First-principles data

Calculations on monoclinic RuCo2Ba3O9 [No. 8] with r²SCAN+U yield a ΔE_hull of 10 meV/atom and a calculated density of 6.49 g/cm^3. Calculations on cubic Cs2Po [No. 225] with r²SCAN+rVV10 yield a ΔE_hull of 25 meV/atom, a cohesive energy per atom of 2.44 eV per atom, a calculated density of 4.27 g/cm^3 and a ΔEf with SOC of -1.050 eV per atom. Calculations on monoclinic TcTl3F7 [No. 8] with r²SCAN+rVV10 yield a ΔE_hull of 35 meV/atom, a cohesive energy per atom of 4.04 eV per atom, a calculated density of 6.77 g/cm^3 and a ΔEf with SOC of -2.176 eV per atom. Calculations on trigonal GdFe3B4O12 [No. 152] with r²SCAN+U yield a ΔE_hull of 9 meV/atom and a calculated density of 4.64 g/cm^3. With r²SCAN+U+rVV10, we obtain for triclinic MnGe3Cl8 [No. 1] a ΔE_hull of 47 meV/atom and a calculated density of 2.98 g/cm^3. With r²SCAN, we obtain for cubic FeFr3H6 [No. 225] a ΔE_hull of 0.0 meV/atom, a calculated density of 6.23 g/cm^3 and a ΔEf with SOC of -0.128 eV per atom. With r²SCAN, we obtain for monoclinic CuLi2O2 [No. 12] a ΔE_hull of 31 meV/atom, a cohesive energy per atom of 4.07 eV per atom and a calculated density of 3.98 g/cm^3. When CuLi2O2 (Immm) is measured, the density is 3.68 g/cm³ (single crystal, X-ray diffraction). Calculations on rhombohedral TaVP3O12 [No. 161] with r²SCAN+U yield a ΔE_hull of 0.0 meV/atom, a calculated density of 3.72 g/cm^3 and a ΔEf with SOC of -2.660 eV per atom.